With DFT (r2SCAN), we obtain for GeP2Zr6 (space group P-62m, no. 189) a distance to the convex hull of 50 meV/atom, a cohesive energy (E_coh) of 5.99 eV per atom, a DOS(EF) of 0.26 per eV per atom, an unrenormalised electronic heat capacity coefficient of 5.40 mJ/(mol K²) and a density of 6.54 g/cc.
Calculations on Fe2InTi3 (space group P4/mmm, no. 123) with DFT (r2SCAN) yield a distance to the convex hull of 26 meV/atom, a cohesive energy (E_coh) of 4.51 eV per atom, a DOS(EF) of 0.55 per eV per atom, an unrenormalised electronic heat capacity coefficient of 7.80 mJ/(mol K²) and a density of 6.62 g/cc.
With DFT (r2SCAN), we obtain for GaMg (space group C2/m, no. 12) a distance to the convex hull of 53 meV/atom, a cohesive energy (E_coh) of 2.40 eV per atom, a DOS(EF) of 0.32 per eV per atom, an unrenormalised electronic heat capacity coefficient of 1.52 mJ/(mol K²) and a density of 4.16 g/cc.
With DFT (r2SCAN), we obtain for Bi2Rh2Y (space group Pmmn, no. 59) a distance to the convex hull of 66 meV/atom, a cohesive energy (E_coh) of 4.44 eV per atom, a DOS(EF) of 0.53 per eV per atom, an unrenormalised electronic heat capacity coefficient of 6.30 mJ/(mol K²), a density of 10.54 g/cc and a SOC-corrected formation energy of -0.469 eV per atom.
Calculations on Y2IrAgAl4 (space group Amm2) with DFT (r2SCAN) yield a distance to the convex hull of 61 meV/atom, a cohesive energy (E_coh) of 4.76 eV per atom, a DOS(EF) of 0.36 per eV per atom, an unrenormalised electronic heat capacity coefficient of 6.80 mJ/(mol K²), a density of 6.31 g/cc and a SOC-corrected formation energy of -0.681 eV per atom.
Calculations on Hf3Cu4Ga2 (space group P-62m) with DFT (r2SCAN) yield a distance to the convex hull of 8 meV/atom, a cohesive energy (E_coh) of 4.85 eV per atom, a DOS(EF) of 0.40 per eV per atom, an unrenormalised electronic heat capacity coefficient of 8.55 mJ/(mol K²), a density of 11.04 g/cc and a SOC-corrected formation energy of -0.363 eV per atom.
With DFT (r2SCAN), we obtain for Ag2Zn2Ga (space group C2/c) a distance to the convex hull of 39 meV/atom, a cohesive energy (E_coh) of 2.31 eV per atom, a DOS(EF) of 0.23 per eV per atom, an unrenormalised electronic heat capacity coefficient of 2.65 mJ/(mol K²) and a density of 8.77 g/cc.
Calculations on Se6Ta3Ti (space group P6322, no. 182) with DFT (r2SCAN) yield a distance to the convex hull of 0.0 meV/atom, a cohesive energy (E_coh) of 5.43 eV per atom, a DOS(EF) of 0.15 per eV per atom, an unrenormalised electronic heat capacity coefficient of 3.6 mJ/(mol K²), a density of 8.60 g/cc and a SOC-corrected formation energy of -1.054 eV per atom.